{"formula": "CrO", "sg": "P4₂/mmc, no. 131", "xc": "DFT (PBEsol)", "volume of the unit cell (Z = 2) [Å³]": 43.34}
{"formula": "MgZnSe2", "sg": "P3m1", "xc": "PET-OMat-S (machine-learned potential)", "volume of the unit cell [Å³]": 101.2, "number of atoms in the cell": 4, "volume per atom [Å³]": 25.31}
{"formula": "Ca₃Fe₂Ga₂O₁₀", "sg": "Pc, no. 7", "xc": "r2SCAN+U", "volume of the unit cell [Å³]": 422.3, "number of atoms in the cell": 34}
{"formula": "2H-MoSe₂", "sg": "P6₃/mmc, no. 194", "xc": "rVV10", "volume of the unit cell [Å³]": 128.6, "number of atoms in the cell": 6, "volume per atom [Å³]": 21.44}